Calculated properties

When zircon-type VScO4 (I41/amd) is calculated with r²SCAN+rVV10, the unit cell volume (Z = 4) is 279.1 Å³ and the volume per atom is 11.63 Å³.
When AlTa4C3 MAX phase is calculated with rVV10, the unit cell volume (Z = 2) is 210.1 Å³.
When Bi2SrO6 (P-31m) is calculated with r²SCANh, the unit cell volume (Z = 1) is 142.7 Å³.
We ran r2SCAN on TaRuK2O6 (P63/mmc) and found that its unit cell volume (40 atoms) is 517.2 Å³ and its volume per atom is 12.93 Å³.
When Mg2Pb2SeTe3 (P-4m2) is calculated with PET-OMAD-S (machine-learned potential), the unit cell volume is 296.3 Å³, the number of formula units Z is 1 and the volume per atom is 37.04 Å³.
We ran r²SCAN+rVV10 on ReRbN3Cl5 (Immm) and found that its unit cell volume (Z = 4) is 1042 Å³ and its volume per atom is 26.04 Å³.
We ran r²SCAN+rVV10 on AuNi (P4/nmm) and found that its unit cell volume is 55.49 Å³ and its number of atoms in the cell is 4.
When CrV2Ti (P4/mmm) is calculated with PBEsol, the unit cell volume is 53.17 Å³, the number of atoms in the cell is 4 and the volume per atom is 13.29 Å³.